Simulation summary

HSE06+SOC gives free holes in Cu2ZnGeSe4 (I-4, No. 82) a highest power factor over relaxation time (with a coefficient of at least 100 microvolt per K, 300 K) of 7.7 ×10¹⁰ W/(m K² s). HSE06 gives ordered RuSi0.75Ge0.25 (R3, No. 146) (under uniaxial strain of +2.4% in the [1-100] direction) a calculated smallest direct gap of 0.788 eV, an energy relative to the unstrained cell of 7.247 meV/atom and a uniaxial stress, positive in tension of 7.220 GPa. r2SCAN predicts that Mg2NiIn8 (P4/mmm, No. 123) has a mean Bader charge (Mg) of 1.46 e, a mean Bader charge (Ni) of -0.50 e and a mean Bader charge (In) of -0.30 e. HSE06 predicts that a complex of a silicon-for-zirconium substitution and fluorine at an interstitial site in monoclinic ZrO2 (remark: some electrons of Si_Zr–F_i(-3) may be the host's own; Si_Zr–F_i can rearrange into a lower defect) has a transition level above valence band (-1/-3) of 5.18 eV and a transition level below conduction band (-1/-3) of 0.02 eV. r2SCAN+U+rVV10 predicts that Rb2WCl4F2 (C2/m, No. 12) has a field gradient Vzz (Rb) of 2.43 ×10²¹ V/m², a field gradient's asymmetry (Rb) of 0.92, a quadrupole coupling size (Rb) of 7.85 MHz, a highest NQR line (Rb) of 4.45 MHz, a field gradient Vzz (W) of 33.8 ×10²¹ V/m² and a field gradient's asymmetry (W) of 0.24. r2SCAN predicts that Sm3Si6N11 (P4bm, No. 100) has an electron mass (in the ab plane) of 4.0 m_e and an electron mass (along c) of 1.8 m_e. r2SCAN+rVV10 predicts that SbOCl (P21/c) has a bulk modulus of 23 GPa. r2SCAN+rVV10 and r2SCAN gives β-K2Te2 a strongest infrared line of 132 cm-1, a strongest infrared line's intensity of 90.6 km/mol, a total infrared intensity of 224 km/mol and a highest polar longitudinal frequency of 149 cm-1. r2SCAN gives ZrCoSi2 (Immm, No. 71) an elastic constant (C44) of 106 GPa, an elastic constant (C55) of 82.3 GPa and an elastic constant (C66) of 97.6 GPa. r2SCAN predicts that ZnBiO2I (I4mm, No. 107) has a volume of 19.9 Å³ per atom. r2SCAN gives Gd3InO6 (R-3) a mean spins with what they induce (Gd) of 7 μB. rVV10 gives Hf2SnS4Se2 (P-3m1, No. 164) a mean electron mass of 0.51 electron masses.